{"compound": "Ba4SI4", "space_group": "C2/m", "method": "r²SCAN+rVV10", "DOS at E_F with SOC [per eV per atom]": 0.52}
{"compound": "Pd3Sb2Y", "space_group": "C2/m, No. 12", "method": "DFT (r2SCAN)", "DOS at E_F with SOC [per eV per atom]": 0.35}